{"formula": "Cd4SSe2Te", "sg": "R3m", "xc": "PET-OMAD-S (machine-learned potential)", "lowest optical phonon frequency at Γ (imaginary shown as negative) [cm^-1]": 44.32}
{"formula": "ordered ZnS0.4Se0.2Te0.4", "sg": "Cm, No. 8", "case": "under biaxial strain of +1% in the (001) plane", "xc": "r²SCAN", "lowest optical phonon frequency at Γ (imaginary shown as negative) [cm^-1]": 53.55}
{"formula": "ordered Cs0.5Na2.5Bi", "sg": "P3m1, No. 156", "xc": "GGA-PBEsol", "lowest optical phonon frequency at Γ (imaginary shown as negative) [cm^-1]": 25.16}
{"formula": "MgYAu2Cd2", "sg": "P-3m1, No. 164", "xc": "HSE", "lowest optical phonon frequency at Γ (imaginary shown as negative) [cm^-1]": 48.52}
{"formula": "Sc3PdC", "sg": "I4/mcm, No. 140", "xc": "GGA-PBEsol", "lowest optical phonon frequency at Γ (imaginary shown as negative) [cm^-1]": -34.25}
{"formula": "Y3Co4As4", "sg": "Immm, No. 71", "xc": "PET-OMat-S (machine-learned potential)", "lowest optical phonon frequency at Γ (imaginary shown as negative) [cm^-1]": 55.70}
{"formula": "Sr3Ga3Ge2SbO14", "sg": "P321", "case": "-1.5% biaxial strain in the (0001) plane", "xc": "r²SCAN", "lowest optical phonon frequency at Γ (imaginary shown as negative) [cm^-1]": 46.76, "average high-frequency dielectric constant": 3.265, "polarization-averaged long-wavelength refractive index": 1.807, "double refraction (n_e − n_o)": 0.041}
{"formula": "MgCd5Te6", "sg": "C222, No. 21", "xc": "HSE", "lowest optical phonon frequency at Γ (imaginary shown as negative) [cm^-1]": 37.75}
{"formula": "Co2PtNi", "sg": "Pmmm", "xc": "GGA-PBEsol", "lowest optical phonon frequency at Γ (imaginary shown as negative) [cm^-1]": 121.1}
{"formula": "Na2NiZnO4", "sg": "P2/m, No. 10", "case": "uniaxial strain ε = +1.2% along [100]", "xc": "r²SCAN", "lowest optical phonon frequency at Γ (imaginary shown as negative) [cm^-1]": 128.6}
{"formula": "ZrIr2Zn", "sg": "P4/mmm, No. 123", "case": "under biaxial strain of -1.5% in the (110) plane", "xc": "GGA-PBEsol", "lowest optical phonon frequency at Γ (imaginary shown as negative) [cm^-1]": 129.7}
{"formula": "In2GaF5", "sg": "I4mm, No. 107", "xc": "rVV10", "lowest optical phonon frequency at Γ (imaginary shown as negative) [cm^-1]": 38.39}
{"formula": "MnAlSn", "sg": "Pnma, No. 62", "case": "under biaxial strain of +0.8% in the (001) plane", "xc": "GGA-PBEsol", "lowest optical phonon frequency at Γ (imaginary shown as negative) [cm^-1]": 95.12}
{"formula": "GeSe", "sg": "R-3m", "xc": "DFT-LDA", "lowest optical phonon frequency at Γ (imaginary shown as negative) [cm^-1]": 75.88}
{"formula": "MgPbSn2Te4", "sg": "P2/m", "case": "+1.5% biaxial strain in the (001) plane", "xc": "GGA-PBEsol", "lowest optical phonon frequency at Γ (imaginary shown as negative) [cm^-1]": 32.25}
{"formula": "Na2CdSiSe4", "sg": "I-42m, No. 121", "xc": "PET-MAD-S 1.6 (machine-learned potential)", "lowest optical phonon frequency at Γ (imaginary shown as negative) [cm^-1]": 43.78}